{"compound": "zinc aluminum sulfide Zn3Al2S6", "space_group": "No. 146", "method": "DFT-r2SCAN", "bulk modulus [GPa]": 54}
{"compound": "SrBi(BF4)F6", "space_group": "P21/c", "method": "DFT-r2SCAN", "bulk modulus [GPa]": 26}